| Compound | Symmetry | Method | Result |
|---|---|---|---|
| trigonal BaNiInO4 | P31c | r²SCAN+U | unit cell volume 552.7 Å³; number of atoms in the cell 42 |
| hexagonal Ni3Sb | P63/mmc | hybrid DFT (HSE06) | unit cell volume (8 atoms) 99.70 Å³ |
| Ba3Si4B4O17 | P-1 | DFT (r2SCAN) | unit cell volume (Z = 1) 344.4 Å³; volume per atom 12.30 Å³ |
| Co3Al2Si2 | Cmmm | DFT (r2SCAN) | unit cell volume 165.9 Å³; number of atoms in the cell 14; volume per atom 11.85 Å³ |
| orthorhombic Fe4Co3Ni | Pmmm | SCAN | unit cell volume (8 atoms) 89.90 Å³; volume per atom 11.24 Å³ |
| Sr2Ag9Ga8 | R-3m | DFT (r2SCAN) | unit cell volume (hexagonal axes, 57 atoms) 1090 Å³ |
| hexagonal Ti4Sn3C2 | P-6m2 | DFT (r2SCAN) | unit cell volume (Z = 1) 144.7 Å³; volume per atom 16.08 Å³ |
| tetragonal InGa2Sb3 | I-4m2 | DFT (PBEsol) | unit cell volume 366.8 Å³; number of formula units Z 2 |